Formula & Symmetry & Theory & Result \\
\hline
BeCdSeTe & Pmm2 & DFT (PBEsol) & cell volume V (4 atoms) 99.30 Å³ \\
Cu$_{4}$Ni$_{2}$Y & #139 & r2SCAN meta-GGA & cell volume V 186.2 Å³; number of formula units Z 2 \\
Li4Au2InSn & R3m & revPBE & cell volume V (hexagonal axes, Z = 3) 431.6 Å³ \\
Si$_{2}$Y & #191 & PBE+D3 & cell volume V (3 atoms) 55.32 Å³; volume per atom 18.44 Å³ \\
B1-MoN & Fm-3m & PET-MAD-S 1.6 (machine-learned potential) & cell volume V 81.19 Å³; number of formula units Z 4 \\
FeCoNi & Imm2 & DFT-LDA & cell volume V 60.95 Å³; number of atoms in the cell 6 \\
Be$_{3}$CuTi$_{2}$ & #166 & DFT (PBEsol) & cell volume V (hexagonal axes) 204.1 Å³; number of atoms in the cell 18; volume per atom 11.34 Å³ \\
Cl$_{4}$Np & #141 & DFT (PBEsol) & cell volume V 503.0 Å³; number of atoms in the cell 20; volume per atom 25.15 Å³ \\
CuPt-ordered AsGa$_{2}$Sb & #160 & PBE+D3(BJ) & cell volume V (hexagonal axes) 313.1 Å³; number of formula units Z 3; volume per atom 26.09 Å³ \\
Nb$_{2}$Ta$_{5}$ & #166 & optPBE-vdW & cell volume V (hexagonal axes) 384.6 Å³; number of atoms in the cell 21; volume per atom 18.31 Å³ \\
Cu3FeGaRh3O9 & P3m1 & r2SCAN+U & cell volume V (17 atoms) 194.6 Å³; volume per atom 11.45 Å³ \\
O$_{2}$PbV & #166 & r2SCAN meta-GGA & cell volume V (hexagonal axes, Z = 3) 173.5 Å³; volume per atom 14.46 Å³ \\
PbS$_{2}$Se$_{2}$Sn$_{2}$Zn & #8 & HSE06 hybrid DFT & cell volume V 436.7 Å³; number of formula units Z 2 \\
Pd3Ag & Pm-3m & optB88-vdW & cell volume V 63.02 Å³; number of atoms in the cell 4 \\
S$_{2}$SeZn$_{3}$ & #44 & r2SCAN meta-GGA & cell volume V 246.6 Å³; number of formula units Z 2 \\
Au$_{2}$BaGa$_{2}$ & #139 & HSE12 & cell volume V (10 atoms) 234.8 Å³ \\
S$_{2}$Te$_{3}$Zn$_{5}$ & #119 & MACE-MPA-0 (machine-learned potential) & cell volume V 515.7 Å³; number of formula units Z 2 \\
Sr6SiGeO2 & Pmn21 & MACE-MPA-0 (machine-learned potential) & cell volume V 514.7 Å³; number of atoms in the cell 20 \\
PbTe$_{2}$Zn & #166 & DFT (PBE) & cell volume V (hexagonal axes, Z = 3) 351.7 Å³ \\
MgSTe$_{3}$Zn$_{3}$ & #38 & HSE06 hybrid DFT & cell volume V 442.7 Å³; number of formula units Z 2 \\
Al$_{2}$Na$_{2}$S$_{3}$Se & #42 & r2SCAN meta-GGA & cell volume V 665.9 Å³; number of formula units Z 4 \\
Ca$_{2}$CuP$_{3}$Pt$_{4}$ & #115 & r2SCAN meta-GGA & cell volume V (Z = 1) 170.9 Å³ \\
O$_{5}$PbZnZr & #2 & DFT (PBEsol) & cell volume V 205.4 Å³; number of atoms in the cell 16 \\
C$_{15}$H$_{13}$N$_{3}$O$_{5}$ & #2 & r2SCAN+rVV10 & cell volume V 653.8 Å³; number of atoms in the cell 72 \\
HfO$_{6}$PbTi$_{2}$ & #123 & r2SCAN meta-GGA & cell volume V (Z = 1) 115.2 Å³ \\
TiAg2Al4 & R-3m & DFT (PBEsol) & cell volume V (hexagonal axes) 353.7 Å³; number of atoms in the cell 21 \\
Ge$_{2}$Mg$_{2}$Sr & #139 & r2SCAN meta-GGA & cell volume V (Z = 2) 233.7 Å³ \\
CuGaO$_{2}$ & #160 & DFT-LDA & cell volume V (hexagonal axes) 138.1 Å³; number of formula units Z 3; volume per atom 11.51 Å³ \\
GeSi & #119 & LAK & cell volume V (4 atoms) 67.90 Å³ \\
Mn$_{2}$O$_{6}$V & #1 & r2SCAN+U & cell volume V (Z = 1) 88.11 Å³ \\
C$_{5}$H$_{3}$BrN$_{2}$S & #14 & r2SCAN+rVV10 & cell volume V 604.3 Å³; number of atoms in the cell 48 \\
IrNb$_{3}$ & #223 & DFT (PBEsol) & cell volume V (Z = 2) 133.5 Å³ \\